Computed values

NaO₆PuSr₂ in P2₁/c was studied in r2SCAN, where its hole mass (at 6° from c) equals 2.9 m_e, its hole mass (along b) equals 6.7 m_e and its hole mass (at 6° from the normal to the bc plane) equals 18 m_e.
C₂₂H₁₂N₂ in P2₁/c was studied in r2SCAN+rVV10, where its hole mass (along a) equals 1.5 m_e, its hole mass (normal to the ab plane) equals 17 m_e and its hole mass (along b) equals 49 m_e.
C₁₁H₁₄Cl₃NO₆ in P2₁ was studied in r2SCAN+rVV10, where its hole mass (along b) equals 35 m_e and its hole mass (at 5° from c) equals 43 m_e.
Within r2SCAN, BrLi₃Mg₂O₆ in C2/m is found to have a hole mass (at 17° from the normal to the bc plane) of 1.2 m_e, a hole mass (at 17° from c) of 2.7 m_e and a hole mass (along b) of 3.8 m_e.